α-gallium germanium telluride / r²SCAN+rVV10 / number of electrons in occupied 4s states per Ga atom 1.2 / occupied Ga 4s band center relative to the valence band maximum -7.33 eV / number of electrons in occupied 4p states per Ga atom 1.9 / number of electrons in occupied 4s states per Ge atom 1.3 / occupied Ge 4s band center relative to the valence band maximum -9.28 eV / number of electrons in occupied 4p states per Ge atom 2.7